Calculated properties

GaVNi2 (space group Fm-3m) by DFT-PBEsol → cell volume 187.4 Å³, number of formula units Z 4, volume per atom 11.71 Å³
ReHfSe3Te (space group P3m1) by rVV10 → cell volume 149.7 Å³, number of atoms in the cell 6
Cu7Cr (space group Fm-3m) by MACE-MPA-0 (machine-learned potential) → cell volume (32 atoms) 398.8 Å³
La2GeBr2 (space group R-3m) by r2SCAN+D3(BJ) → cell volume (hexagonal axes) 501.3 Å³, number of atoms in the cell 15
Mo4Se6TeS (space group P1) by HSE06+D3(BJ) → cell volume 237.4 Å³, number of formula units Z 1
SnLi (space group P2/m) by DFT-PBEsol → cell volume (Z = 3) 119.7 Å³
VGaO4 (space group P42/mmc) by DFT-r2SCAN → cell volume (24 atoms) 269.5 Å³, volume per atom 11.23 Å³
Pt4MoNbSi6 (space group Pm) by LAK → cell volume 184.3 Å³, number of atoms in the cell 12
TiNbTe (space group P4/nmm) by rev-vdW-DF2 → cell volume 126.1 Å³, number of atoms in the cell 6
Nb2BC (space group Cmcm) by DFT-r2SCAN → cell volume 184.2 Å³, number of atoms in the cell 16
A15 IrV3 by r2SCAN+rVV10 → cell volume 106.8 Å³, number of atoms in the cell 8
TiKF2Cl2 (space group P4/mmm) by DFT-r2SCAN → cell volume (Z = 1) 126.3 Å³
NpCeS3 (space group Pnma) by DFT-r2SCAN → cell volume (Z = 4) 476.2 Å³, volume per atom 23.81 Å³
AuAgF8 (space group C2/m) by DFT-PBE → cell volume 345.8 Å³, number of formula units Z 2
TaPb2BiO6 (space group C2/m) by DFT-r2SCAN → cell volume 301.4 Å³, number of formula units Z 2
RbOH·2H2O (space group I4mm) by r2SCAN+rVV10 → cell volume 339.1 Å³, number of atoms in the cell 36
Pd2SrGe2 (space group Fmmm) by DFT-r2SCAN → cell volume 398.3 Å³, number of formula units Z 4
Y4GeBiTe2 (space group P2/m) by DFT (LDA) → cell volume (Z = 1) 218.5 Å³, volume per atom 27.31 Å³
GaAlP2 (space group P-4m2) by DFT-r2SCAN → cell volume 81.59 Å³, number of formula units Z 1
BiCdInBr5Cl (space group P1) by DFT-PBEsol → cell volume 307.5 Å³, number of formula units Z 1
TiSe (space group Pnma) by DFT (LDA) → cell volume (8 atoms) 131.9 Å³
WReCo4B2 (space group Amm2) by DFT-r2SCAN → cell volume 160.2 Å³, number of formula units Z 2, volume per atom 10.01 Å³
Ru3La4 (space group I-43d) by DFT-r2SCAN → cell volume (Z = 4) 696.4 Å³
Be2KCsBr6 (space group Cm) by DFT-HSE06 → cell volume 689.7 Å³, number of formula units Z 2
ordered Al0.25Sc0.25In0.5N (space group C2/m) by DFT-r2SCAN → cell volume (16 atoms) 180.1 Å³
Al2Si (space group P-3m1) by DFT-r2SCAN → cell volume (3 atoms) 45.39 Å³, volume per atom 15.13 Å³
Sr2FeTaO6 (space group Fm-3m) by DFT-r2SCAN (remark: not the ground state) → cell volume (Z = 4) 503.3 Å³
MoNb (space group Pm-3m) by DFT-PBE → cell volume 33.53 Å³, number of atoms in the cell 2, volume per atom 16.76 Å³
Ra2Sb2O7 (space group P-1) by DFT-r2SCAN → cell volume 835.1 Å³, number of atoms in the cell 44, volume per atom 18.98 Å³
C14H6Br4F4I2N6 (space group P-1) by r2SCAN+rVV10 → cell volume 527.0 Å³, number of formula units Z 1
RhRu4 (space group P-3m1) by MACE-MPA-0 (machine-learned potential) → cell volume 139.1 Å³, number of atoms in the cell 10, volume per atom 13.91 Å³
Rh7Pt2 (space group P-31m) by MACE-MPA-0 (machine-learned potential) → cell volume (Z = 1) 129.9 Å³, volume per atom 14.44 Å³